DFT results

[r2SCAN+rVV10] Cu(110) (Fm-3m) covered by Ni2B(211) (I4/mcm), lattice match 4: work of separation = 3.57 J m-2, minimum distance across the interface d_min = 2.07 Å, V_CPD = 0.724 eV
[r2SCAN+rVV10] As2Te3(001) (C2/m) covered by GeTe(111) (Fm-3m): work of separation = 0.491 J m-2, minimum distance across the interface d_min = 2.80 Å, interfacial dipole = 0.394 eV
[r2SCAN+rVV10] BaAgSb(10-10) (P6_3/mmc) covered by Ti(0001) (P6_3/mmc) (remark: this method failed a lab check: work of separation): work of separation = 2.24 J m-2
[r2SCAN+rVV10] Zr5Al3C(10-10) (P6_3/mcm) covered by TaS2(0001) (P6_3/mmc): work of separation = 2.13 J m-2, minimum distance across the interface d_min = 2.21 Å, V_CPD = 1.41 eV
[r2SCAN+rVV10] Si3N4(10-10) (P6_3/m) covered by ScPd3(110) (Pm-3m) (remark: this method failed a lab check: work of separation): work of separation = 3.08 J m-2
[r2SCAN+rVV10] P6/mmm NbB2(10-11) on Imm2 Cu2GeTe3(010): work of separation = 1.17 J m-2, minimum distance across the interface d_min = 2.06 Å, V_CPD = -0.241 eV
[r2SCAN+rVV10] NiAl(110) on top of Pb-terminated tetragonal perovskite-structured PbTiO3(100) (remark: this method failed its lab check): work of separation = 0.77 J m-2, metal–substrate work of adhesion Wa (not exceeding 2σ_metal) = 0.77 J m-2, contact angle = 128 deg
[r2SCAN+rVV10] NbP(101) (I4_1md) covered by ThRh3(110) (Pm-3m): work of separation = 4.57 J m-2, minimum distance across the interface d_min = 2.19 Å, V_CPD = -1.23 eV
[r2SCAN+rVV10] AgCl(100) (Fm-3m) covered by WC(10-10) (P-6m2) (remark: this method failed a lab check: work of separation): work of separation = 1.03 J m-2
[r2SCAN+rVV10] Fm-3m Fe3Si(100) on Fm-3m SrO(100) (remark: this method failed a lab check: work of separation): work of separation = 1.16 J m-2
[r2SCAN+rVV10] Ta5Si3(101) (I4/mcm) covered by Ti3Al(0001) (P6_3/mmc): work of separation = 4.35 J m-2, minimum distance across the interface d_min = 2.61 Å, V_CPD = 0.16 eV
[r2SCAN+rVV10] Ta5Si3(110) (I4/mcm) covered by SrSn(010) (Cmcm): work of separation = 1.81 J m-2, minimum distance across the interface d_min = 2.78 Å, V_CPD = -2.04 eV
[r2SCAN+rVV10] I4/mmm VNi3(112) on R-3c Ga2O3(0001) (remark: this method failed a lab check: work of separation): work of separation = 1.97 J m-2
[r2SCAN+rVV10] MoTe2(0001) (P6_3/mmc) covered by AgScO2(11-20) (R-3m), lattice match 2: work of separation = 0.460 J m-2, minimum distance across the interface d_min = 3.19 Å, interfacial dipole = -0.0903 eV
[r2SCAN+rVV10] MgS(100) (Fm-3m) covered by SiO2(001) (P4_12_12): work of separation = 1.74 J m-2, minimum distance across the interface d_min = 1.96 Å, interfacial dipole = 1.77 eV
[r2SCAN+rVV10] BaMg2Sb2(0001) (P-3m1) covered by MgCl2(0001) (P-3m1): work of separation = 0.177 J m-2, minimum distance across the interface d_min = 3.29 Å, interfacial dipole = -0.495 eV
[r2SCAN+rVV10] Fm-3m NbN(100) on P63mc BeO(10-10) (remark: this method failed a lab check: work of separation): work of separation = 0.892 J m-2
[r2SCAN+rVV10] P-62m TaN(10-11) on Im-3m Mo(110): work of separation = 4.00 J m-2, minimum distance across the interface d_min = 1.96 Å, V_CPD = -0.62 eV
[r2SCAN+rVV10] In(101) on top of rhombohedral perovskite-structured LaAlO3(11−20) (remark: this method failed a lab check: a work of adhesion's change between two substrates): work of separation = 0.67 J m-2, metal–substrate work of adhesion Wa (not exceeding 2σ_metal) = 0.67 J m-2, contact angle = 72 deg
[r2SCAN+rVV10] Cu2ZnGeSe4(001) (I-42m) covered by Pt(100) (Fm-3m) (remark: this method failed a lab check: work of separation): work of separation = 1.81 J m-2
[r2SCAN+rVV10] R-3 CaSnF6(01-12) on P21/c La2Si2O7(001): work of separation = 1.14 J m-2, minimum distance across the interface d_min = 1.98 Å, interfacial dipole = 0.11 eV
[r2SCAN+rVV10] GaAs(110) (F-43m) covered by Si3N4(10-10) (P6_3/m): work of separation = 1.53 J m-2, minimum distance across the interface d_min = 1.92 Å, interfacial dipole = 1.86 eV
[r2SCAN+rVV10] MgTe(10-10) (P6_3mc) covered by KCl(100) (Fm-3m): work of separation = 0.337 J m-2, minimum distance across the interface d_min = 2.44 Å, interfacial dipole = -1.99 eV
[r2SCAN+rVV10] Fm-3m Rb2S(110) on Pa-3 PtP2(110): work of separation = 0.86 J m-2, minimum distance across the interface d_min = 2.12 Å, interfacial dipole = -3.38 eV
[r2SCAN+rVV10] AlInP2(112) (P-4m2) [zincblende (110)] covered by BeTe(110) (F-43m), lattice match 4: work of separation = 0.59 J m-2, closest atomic contact across the interface = 2.15 Å, interfacial dipole = -0.13 eV
[r2SCAN+rVV10] Cu(111) on top of rhombohedral MoB2-structured MoB2(01−12): work of separation = 3.31 J m-2, metal–substrate work of adhesion Wa (not exceeding 2σ_metal) = 3.31 J m-2, contact angle = 38 deg, film–substrate separation = 1.69 Å
[r2SCAN+rVV10] Ti(0001) on RuO2(100) (rutile structure) (remark: this method failed its lab check): work of separation = 6.76 J m-2, metal–substrate work of adhesion Wa (not exceeding 2σ_metal) = 4.81 J m-2, contact angle = 0 deg
[r2SCAN+rVV10] Zn(0001) on top of C40-structured TaSi2(11−21): work of separation = 2.29 J m-2, contact angle = 0 deg, film–substrate separation = 1.85 Å
[r2SCAN+rVV10] InPO4(011) (Cmcm) covered by ZnO(11-20) (P6_3mc): work of separation = 1.17 J m-2, minimum distance across the interface d_min = 1.93 Å, interfacial dipole = -0.49 eV
[r2SCAN+rVV10] PtSi(011) (Pnma) covered by TiAl(001) (P4/mmm): work of separation = 3.81 J m-2, minimum distance across the interface d_min = 2.39 Å, V_CPD = -0.30 eV
[r2SCAN+rVV10] Ag(111) on SrO(001) (rock salt structure) (remark: this method failed a lab check: a work of adhesion's change between two substrates): work of separation = 0.73 J m-2, metal–substrate work of adhesion Wa (not exceeding 2σ_metal) = 0.73 J m-2, contact angle = 114 deg
[r2SCAN+rVV10] P63/mcm Ti5Si3(0001) on P63/mmc Cr2AlC(0001): work of separation = 5.06 J m-2, minimum distance across the interface d_min = 2.42 Å, V_CPD = -0.31 eV